At the MACE-MPA-0 (machine-learned potential) level, NbMo (R-3m, #166) shows a unit cell volume (hexagonal axes, Z = 3) of 103.5 Å³.
At the PET-MAD-S 1.6 (machine-learned potential) level, ZrNbMo2Si2 (Pmn21) shows a volume of the conventional unit cell (12 atoms) of 194.3 Å³.